Simulation summary

Crystal; Symmetry; System; Method; Remark; Result
Y3Ga5O12; Ia-3d; Y on Ga's site, site 16a at 0 0 0, in the growth that favours it most; r²SCAN with HSE06 band edges; -; "defect formation energy ΔHD,q (q = +1, EF = EV) -0.21 eV; defect formation energy ΔHD,q (q = 0, EF = EV) 0.59 eV"
SnTe; Pnma; Sn vacancy, in the growth that favours it most; r²SCAN+rVV10 with HSE06 band edges; -; "defect formation energy ΔHD,q (q = 0, EF = EV) 1.00 eV; defect formation energy ΔHD,q (q = -1, EF = EV) 1.00 eV; defect formation energy ΔHD,q (q = -2, EF = EV) 1.01 eV"
BiPO4; P21/m; O vacancy, site 4f at 0.17 0.58 0.21, in the growth that favours it most; r²SCAN with HSE06 band edges; further charges may be stable; "defect formation energy ΔHD,q (q = +2, EF = EV) -3.82 eV; defect formation energy ΔHD,q (q = +1, EF = EV) -0.67 eV; defect formation energy ΔHD,q (q = 0, EF = EV) 1.60 eV"
BiSe2; C2/m; I on Se's site, site 4i at 0.35 0 0.39, in the growth that favours it most; r²SCAN+rVV10 with HSE06 band edges; -; "defect formation energy ΔHD,q (q = +1, EF = EV) 0.64 eV; defect formation energy ΔHD,q (q = 0, EF = EV) 1.67 eV"